Calculated properties

formula & space group & system & functional & remark & result \\
\hline
SrBi2Nb2O9 & Cmc21 & - & r²SCAN & without LO-TO splitting & highest phonon wavenumber at q = 0 (without LO–TO splitting) 885 1/cm \\
BeAl2SiN4 & I-42m & (110)-oriented surface, BeSiN2-terminated, with Al2N2 beneath, from the bulk band edges & HSE & - & surface electron affinity χ 3.13 eV \\
HfTiZnC & R3m & - & r²SCAN & - & 5d-projected electron count per Hf site in the occupied bands 3.2; band center ε_5d − EF of occupied Hf states -2.72 eV; 3d-projected electron count per Ti site in the occupied bands 2.9; band center ε_3d − EF of occupied Ti states -2.18 eV; 3d-projected electron count per Zn site in the occupied bands 9.9; band center ε_3d − EF of occupied Zn states -7.18 eV \\
Na2CePrSe4 & P2/m & - & r²SCAN+rVV10 shifted to the HSE06 gap & 4f levels left out & calculated absorption onset relative to the band gap 0.19 eV; lowest photon energy with direct absorption coefficient α_dir ≥ 10 μm⁻¹ 4.74 eV; α_direct at λ = 589 nm 0.00 per μm; theoretical maximum power conversion efficiency of a 0.5 μm thick solar cell from direct absorption 4.6 % \\
bilayer MnPS3 & - & - & r²SCAN+rVV10 & this method failed a lab check: work of separation & work of separation 0.247 J/m^2 \\
quartz (silica) & P3221 & arsenic-nitrogen pair (As_Si–N_O) & r²SCAN & - & association energy (isolated defects minus complex) for As_Si^• + N_O^× -> (As_Si–N_O)^• 0.64 eV; association energy (isolated defects minus complex) for As_Si^• + N_O′ -> (As_Si–N_O)^× 2.76 eV \\
La6RuRhIn2 & R-3 & 99Ru Mössbauer resonance & r²SCAN & - & Ru Mössbauer shift δ (w.r.t. Ru metal) 0.38 mm/s; Ru Mössbauer quadrupole coupling constant e²qQ 0.07 mm/s; electric field gradient Vzz at Ru 0.92 ×10²¹ V/m²; asymmetry parameter of the electric field gradient at Ru 0.00 \\
Sr5InSe6 & C2/m & - & r²SCAN+rVV10 & - & calculated direct gap Eg^dir 0.37 eV \\
I41/amd Sn(101) on R-3m Pt3Te4(0001) & - & - & r²SCAN+rVV10 & - & work of separation 0.697 J/m^2; minimum distance across the interface d_min 2.99 angstrom; work function of Sn minus that of Pt3Te4 -0.632 eV \\
glassy Ge–Sb–Te–Se (8 at.% Ge, 35 at.% Sb, 10 at.% Te and 47 at.% Se) & - & - & r²SCAN with HSE06's shift & a learned potential made the glass & index of refraction at 1550 nm 3.595 \\
C13H13NO3 & P-1 & - & r²SCAN+rVV10 & - & 2p-projected electron count per N site in the occupied bands 3.0; band center ε_2p − E_VBM of occupied N states -5.94 eV \\
Cs2Au2PaTe4 & C2/m & - & r²SCAN+rVV10 shifted to the HSE06 gap & - & lowest photon energy with direct absorption coefficient α_dir ≥ 10 μm⁻¹ 2.60 eV; theoretical maximum power conversion efficiency of a 0.5 μm thick solar cell from direct absorption 19.7 % \\